Within r2SCAN + SOC, monoclinic C22H14Br2F4N6O2Zn (C2) is found to have a valence spin splitting of 6 meV and a conduction spin splitting of 0.00 meV.
Within HISS, hexagonal CrCo5 (P-62m) (at the lattice parameters of CrIr5) is found to have a calculated band gap of 0.00 eV.
tetragonal LaTeCl (P4/nmm) was studied in PET-OMAD-S (machine-learned potential), where its lowest optical phonon at the zone centre (negative if imaginary) equals 43.16 cm⁻¹, its mean lattice thermal conductivity at 300 K equals 1.065 W/(m K), its lattice thermal conductivity across the c axis at 300 K equals 1.187 W/(m K), its lattice thermal conductivity along the c axis at 300 K equals 0.821 W/(m K) and its mean lattice thermal conductivity at 300 K with a single isotope of each element equals 1.069 W/(m K).
hexagonal MoCrP (P-62m) was studied in r²SCAN, where its bulk modulus equals 208 GPa.